We ran r2SCAN+rVV10 on NiSi(001) (Pnma) on top of BaSe3(001) (P-42_1m) and found that its shortest interatomic distance across the interface is 2.24 Å and its interface dipole (ID) is -1.02 eV. We ran r2SCAN+rVV10 on VN(100) (Fm-3m) on top of Ta5B6(010) (Cmmm) and found that its shortest interatomic distance across the interface is 1.58 Å. When HfB2(11-20) (P6/mmm) on top of KN3(112) (I4/mcm) is calculated with r2SCAN+rVV10, the shortest interatomic distance across the interface is 1.44 Å and the interface dipole (ID) is 2.36 eV. We ran r2SCAN+rVV10 on Pm-3m LaPd3(100) on Ibam Ba2ZnAs2(010) and found that its shortest interatomic distance across the interface is 2.44 Å and its interface dipole (ID) is 2.32 eV. We ran r2SCAN+rVV10 on Pnma Ir2Si(100) on F-43m SiGe(110) and found that its shortest interatomic distance across the interface is 2.29 Å and its interface dipole (ID) is -0.09 eV. When Ag(100) (Fm-3m) on top of Si3Ge(210) (P-4m2) [diamond structure (310)] is calculated with r2SCAN+rVV10, the shortest interatomic distance across the interface is 2.52 Å and the interface dipole (ID) is -0.54 eV. We ran r2SCAN+rVV10 on Pt(100) (Fm-3m) on top of Ta3N5(023) (Cmcm) and found that its shortest interatomic distance across the interface is 2.00 Å and its interface dipole (ID) is 0.55 eV. When IrO2(100) (P4_2/mnm) on top of CdZnTe2(100) (P-4m2) [zincblende (110)], coincidence cell 2 is calculated with r2SCAN+rVV10, the shortest interatomic distance across the interface is 1.94 Å and the interface dipole (ID) is 1.04 eV. We ran r2SCAN+rVV10 on Au(100) (Fm-3m) on top of CuFeO2(01-12) (R-3m) and found that its shortest interatomic distance across the interface is 2.67 Å and its interface dipole (ID) is 0.231 eV. When YSi2(001) (I4_1/amd) on top of BaAu2O4(110) (I4_1/a) is calculated with r2SCAN+rVV10, the shortest interatomic distance across the interface is 1.59 Å and the interface dipole (ID) is -0.108 eV. We ran r2SCAN+rVV10 on Pt(111) (Fm-3m) on top of TiS2(0001) (P-3m1) and found that its shortest interatomic distance across the interface is 2.27 Å and its interface dipole (ID) is -0.16 eV. When Mo2N(001) (I4_1/amd) on top of SrTiO3(100) (Pm-3m) is calculated with r2SCAN+rVV10, the shortest interatomic distance across the interface is 2.04 Å and the interface dipole (ID) is -0.336 eV.